Computed values

We ran r2SCAN on the (10-11) surface of Hf3SiN2 (P63/mmc) and found that its specific surface energy is 1.90 J m-2.
When the (10-11) surface of Ta10Ga6C (P-31m) (ending in half a plane of Ta2C over TaGa) is calculated with r2SCAN, the specific surface energy is 2.64 J m-2.
When the FeB2(210) surface (Pnma) (treated as non-magnetic) is calculated with r2SCAN, the specific surface energy is 2.77 J m-2.
When the (100) facet of YAG (Y3Al5O12) (Ia-3d) is calculated with r2SCAN, the specific surface energy is 1.83 J m-2.
We ran r2SCAN on the (100) surface of Ag2SiSe3 (Cmc21) and found that its specific surface energy is 0.12 J m-2.
When the (100) surface of ZnBeTe2 (Pna21) is calculated with r2SCAN+rVV10, the specific surface energy is 0.46 J m-2.
We ran r2SCAN on the La2MgO4(111) surface (P4_2/ncm) and found that its specific surface energy is 1.06 J m-2.
We ran r2SCAN on the V6CoNi(312) surface (Pm-3) (treated as non-magnetic) and found that its specific surface energy is 3.15 J m-2.
We ran r2SCAN on the Bi2Si2O7(100) surface (Fd-3m) (remark: perhaps lowered by a distortion) and found that its specific surface energy is 0.10 J m-2.
We ran r2SCAN on the ZrB12(100) surface (Fm-3m) and found that its specific surface energy is 2.64 J m-2.
When the Ni3GaN(110) surface (Pm-3m) (treated as non-magnetic) is calculated with r2SCAN, the specific surface energy is 1.50 J m-2.
When the TeO2F2(100) surface (P2_1/c) is calculated with r2SCAN+rVV10, the specific surface energy is 0.15 J m-2.
We ran r2SCAN+rVV10 on the AuCd8In15Ge8As32(110) surface (I-4) and found that its specific surface energy is 0.69 J m-2.
When the ZrMoSi(210) surface (Pnma) is calculated with r2SCAN, the specific surface energy is 2.24 J m-2.
When the (21-31) surface of Ca4Ga6O12(O2) (R3m) is calculated with r2SCAN, the specific surface energy is 1.13 J m-2.
We ran r2SCAN+rVV10 on the RbSn2Br5(001) surface (I4/mcm) (top layer half a plane of Sn2Br, then 2 Br) and found that its specific surface energy is 0.29 J m-2.
When the Nb2C(211) surface (Pnma) is calculated with r2SCAN, the specific surface energy is 2.93 J m-2.
We ran HSE06 on the FeCo5Ni2(100) surface (I4/mmm) (slab thickness = 8.7 Å) (remark: doubtful: it includes the strain energy of another functional's geometry) and found that its specific surface energy is 1.84 J m-2.
When the Ca3MgZrO6(01-12) surface (R-3c) is calculated with r2SCAN, the specific surface energy is 1.11 J m-2.
When the VSnS4(110) surface (Imma) (slab thickness = 9.8 Å) is calculated with HSE06 (remark: doubtful: it includes the strain energy of another functional's geometry), the specific surface energy is 0.23 J m-2.
We ran r2SCAN+rVV10 on the CrVO2(OH)2(111) surface (P2_1/c) and found that its specific surface energy is 1.50 J m-2.
We ran r2SCAN on the Zr3Mn4Ge4(011) surface (Immm) and found that its specific surface energy is 1.60 J m-2.
We ran r2SCAN on the Cd11Ti(CN2)12(22-1) surface (C2/m) and found that its specific surface energy is 0.51 J m-2.
When the LuRu2Si2(001) surface (I4/mmm) is calculated with r2SCAN, the specific surface energy is 1.65 J m-2.